Calculations on In2Ga6P6AsSb (Cm) with MACE-MPA-0 (machine-learned potential) yield a unit-cell volume (32 atoms) of 757.7 Å³ and a volume per atom of 23.68 Å³.
Calculations on RbTi2OSe2 (P4/mmm) with r2SCAN yield a unit-cell volume of 128.0 Å³ and a number of atoms in the cell of 6.
Calculations on CoS (F4̄3m) with MACE-MPA-0 (machine-learned potential) yield a unit-cell volume (Z = 4) of 119.5 Å³.
Calculations on GdVO4 (P4/nbm) with HISS yield a unit-cell volume (12 atoms) of 143.5 Å³ and a volume per atom of 11.96 Å³.
With r2SCAN+SOC, we obtain for Hf2Ti3VIn2C2 (Fmmm) a unit-cell volume (Z = 4) of 634.9 Å³ and a volume per atom of 15.87 Å³.
Calculations on Y₄Ga₂N (I4/mmm) with PET-MAD-S 1.6 (machine-learned potential) yield a unit-cell volume (14 atoms) of 327.8 Å³ and a volume per atom of 23.42 Å³.
Calculations on cubic perovskite TlCdF₃ with HSEsol yield a unit-cell volume (5 atoms) of 84.10 Å³ and a volume per atom of 16.82 Å³.
Calculations on HfNbN₂ (P6̄m2) with LDA yield a unit-cell volume (Z = 1) of 43.43 Å³.
Calculations on B1 AlN with r2SCAN+rVV10 yield a unit-cell volume of 65.48 Å³ and a number of formula units Z of 4.
With r2SCAN, we obtain for Sn3Ge2Pb (I-4m2) a unit-cell volume of 382.4 Å³ and a number of formula units Z of 2.
With r2SCAN+U, we obtain for ilmenite-type CuVO₃ (R3̄) a unit-cell volume (hexagonal axes, Z = 6) of 302.7 Å³.
With r2SCAN+SOC, we obtain for LiAgGa2Se4 (I-4) a unit-cell volume of 385.7 Å³, a number of atoms in the cell of 16 and a volume per atom of 24.11 Å³.
With r2SCAN, we obtain for Ni5Zn4Ga (P4/mmm) a unit-cell volume of 116.5 Å³ and a number of atoms in the cell of 10.
With PET-MAD-S 1.6+D3(BJ) (machine-learned potential), we obtain for MgSc₂Te₄ (R3̄m) a unit-cell volume (hexagonal axes, Z = 3) of 604.5 Å³.
Calculations on inverse spinel Co₂VO₄ (Imma) with r2SCAN+U yield a unit-cell volume of 296.0 Å³, a number of formula units Z of 4 and a volume per atom of 10.57 Å³.
Calculations on NaGeI₃ (R3m) with r2SCAN yield a unit-cell volume (hexagonal axes, Z = 3) of 682.1 Å³ and a volume per atom of 45.47 Å³.
With PET-MAD-S 1.6 (machine-learned potential), we obtain for YB (Cmcm) a unit-cell volume (Z = 4) of 145.1 Å³.
Calculations on CS₂ (P4₂/mnm) with LDA yield a unit-cell volume (Z = 2) of 136.5 Å³.
Calculations on Cs₂Cd₂I₅Br (I4/mmm) with PBEsol yield a unit-cell volume of 792.6 Å³ and a number of atoms in the cell of 20.
With HSE06, we obtain for Ag₂BeGeS₄ (Pmn2₁) a unit-cell volume (16 atoms) of 319.2 Å³.
With GAM, we obtain for BiNiO₃ (R3c) a unit-cell volume (hexagonal axes) of 369.1 Å³, a number of formula units Z of 6 and a volume per atom of 12.30 Å³.
Calculations on LaZnGa (Imm2) with PBEsol yield a unit-cell volume of 259.1 Å³ and a number of atoms in the cell of 12.
With GFN1-xTB (tight binding), we obtain for α-Sn a unit-cell volume (8 atoms) of 275.4 Å³.
Calculations on AgZnAs (F-43m) with PBEsol yield a unit-cell volume of 227.5 Å³ and a number of atoms in the cell of 12.
Calculations on Na₃Fe₅O₈ (P4̄) with r2SCAN yield a unit-cell volume (16 atoms) of 203.0 Å³.
With PBEsol, we obtain for α-CsPbI3 (Pm-3m) a unit-cell volume (5 atoms) of 245.5 Å³.
With PBE, we obtain for Hf₂Ti₂CN₃ (R3̄m) a unit-cell volume (hexagonal axes, Z = 3) of 261.2 Å³.
With PBE0, we obtain for ScGaO₃ (P6₃cm) a unit-cell volume (30 atoms) of 325.5 Å³.
Calculations on MgZnY₄Sc₂N₂ (I4/mmm) with vdW-DF-C09 yield a unit-cell volume (20 atoms) of 404.2 Å³.
With PBEsol, we obtain for Mg₃CdSe₄ (R3̄m) a unit-cell volume (hexagonal axes) of 499.7 Å³ and a number of formula units Z of 3.
With r2SCAN, we obtain for CuGaBr4 (I-4) (remark: doubtful: two programs disagree under PBEsol) a unit-cell volume (12 atoms) of 357.2 Å³.
Calculations on K₂O₂ (Cmce) with B3LYP yield a unit-cell volume of 313.9 Å³ and a number of formula units Z of 4.